[DFT (r2SCAN)] Ir2LaB2C (space group I4/mmm) (remark: metallic, and in good metals electrons carry most of the heat): κ_e (Wiedemann–Franz, 300 K) = 45 W/(m·K), Pugh's ratio B/G = 2.86, speed of longitudinal sound waves = 5.33 km s⁻¹, v_t = 2.60 km s⁻¹, mean acoustic wave velocity = 2.92 km s⁻¹, Debye characteristic temperature = 369 K, κ_ph,min = 1.1 W/(m·K)
[DFT (r2SCAN)] Ti4GeSi7 (space group I2_12_12_1), T = 300 K (remark: metallic, and in good metals electrons carry most of the heat; the lattice part leaves out scattering by electrons, so may be too high): κ_e (Wiedemann–Franz, 300 K) = 52 W/(m·K), a-axis lattice thermal conductivity = 11 W/(m·K), lattice thermal conductivity along the b axis = 14 W/(m·K), κ_ph ∥ c = 10 W/(m·K)
[DFT (r2SCAN)] Y4P3Se (space group I4/mmm) (remark: metallic, and in good metals electrons carry most of the heat): κ_e (Wiedemann–Franz, 300 K) = 45 W/(m·K), Pugh's ratio B/G = 1.42, speed of longitudinal sound waves = 6.08 km s⁻¹, v_t = 3.66 km s⁻¹, mean acoustic wave velocity = 4.05 km s⁻¹, Debye characteristic temperature = 424 K, κ_ph,min = 0.92 W/(m·K)